Mn7Al19 (P-3m1) | r²SCAN | density: 3.88 g/cm³ | energy above competing phases: 34 meV/atom | cohesive energy: 3.69 eV/atom | states at Fermi level: 0.37 per eV per atom
a-La23.1Al8.1Hf7.3O61.5 | r2SCAN+rVV10 (remark: a learned potential made the glass) | density: 6.33 g/cm³
amorphous cobalt-iron-scandium-boron alloy (45 at.% Co, 28 at.% Fe, 5 at.% Sc and 22 at.% B) | r²SCAN (remark: a learned potential made the glass) | density: 7.46 g/cm³
Ti3SiB4 (P-6m2) | r²SCAN | density: 4.35 g/cm³ | cohesive energy: 6.41 eV/atom | states at Fermi level: 0.214 per eV per atom